1. Te3Se [C2/m]: r²SCAN+rVV10 CIE L* 97, redness (a*) 0.00, CIELAB yellow-blue coordinate b* 0.00, CIELAB chroma C* 0.00
2. MgB2Se4 [I4/m]: r2SCAN meta-GGA mean electronic dielectric constant ε_∞ 5.904, direction-averaged n(0) 2.430